Computed values

CeTh3S8 (space group I4/mmm)
functional: r²SCAN
calculated direct band gap with SOC: 0.98 eV

CoPd$_{3}$ (space group No. 194)
functional: r²SCAN
magnetic moment: 0.8 μB per atom
experiment: CoPd3 (phase not stated): saturation moment per atom = 0.85 μB (extrapolated to 0 K and infinite field, magnetic induction)